formula; space group; functional; remark; result
BaNiPb2; Cmcm; PBEsol; -; "conventional cell volume 437.6 Å³; number of atoms in the cell 16; volume per atom 27.35 Å³"
In6PSb3As2; C2; r2SCAN; -; "conventional cell volume 747.8 Å³; number of formula units Z 2"
Al3GaN3P; Cm; PBEsol; -; "conventional cell volume 405.6 Å³; number of atoms in the cell 32"
gallium germanium telluride; C2/m; rVV10; doubtful: it relaxed to a cell whose proportions differ from the given one's by over 8%; "conventional cell volume 350.0 Å³; number of formula units Z 4; volume per atom 29.16 Å³"
Ca2SnS4; Pbam; r2SCAN; -; "conventional cell volume 320.0 Å³; number of atoms in the cell 14"
Cs4Co2Se3SF2; Cm; HSE06; -; "conventional cell volume 572.4 Å³; number of atoms in the cell 24"
K3YCl6; Fm-3m; r²SCAN0; -; "conventional cell volume 1360 Å³; number of atoms in the cell 40; volume per atom 34.00 Å³"
Al3B3N3Sb2P; P31m; PBEsol; -; conventional cell volume (Z = 1) 159.3 Å³
Nb3V3Fe5Zn; R3m; PBE; -; "conventional cell volume (hexagonal axes) 493.2 Å³; number of formula units Z 3"
Hf4AgN2S; P-6m2; r2SCAN; -; "conventional cell volume 121.3 Å³; number of atoms in the cell 8"
TaZr2TiN4; Cmmm; PBEsol; -; conventional cell volume (Z = 2) 174.2 Å³
ScFeIn5; P4/mmm; r2SCAN; -; "conventional cell volume 152.3 Å³; number of formula units Z 1"
Ti2AgAl3; Cmmm; HSE12; -; "conventional cell volume (12 atoms) 192.2 Å³; volume per atom 16.02 Å³"
TaVMo; P4/nmm; r2SCAN; -; conventional cell volume (Z = 2) 93.72 Å³
RePd7Pt; Imm2; PET-OMat-S (machine-learned potential); -; "conventional cell volume 273.1 Å³; number of formula units Z 2; volume per atom 15.17 Å³"
Ca8Mn3N8; C2/m; r2SCAN; -; "conventional cell volume 611.4 Å³; number of atoms in the cell 38"
Cu2B2S3Se; Pc; PBEsol; -; "conventional cell volume 231.0 Å³; number of formula units Z 2"
WNi6Zn; P4/mmm; r2SCAN; -; conventional cell volume (8 atoms) 90.16 Å³
Hf2ZrNi; Pnma; PBEsol; -; conventional cell volume (Z = 4) 303.4 Å³
MoCdInF6; P312; LDA; doubtful: it relaxed to a cell whose proportions differ from the given one's by over 8%; "conventional cell volume (Z = 1) 146.5 Å³; volume per atom 16.28 Å³"
RbCrMo2O8; P-3; r²SCAN+U; -; conventional cell volume (Z = 1) 201.7 Å³
Ca3SmMgCu; F-43m; r2SCAN; -; "conventional cell volume 3002 Å³; number of formula units Z 16"
CeNd2Os2; Immm; r2SCAN; -; conventional cell volume (Z = 2) 240.5 Å³
LuCoGaO4; Cm; PBEsol; -; "conventional cell volume 164.7 Å³; number of atoms in the cell 14"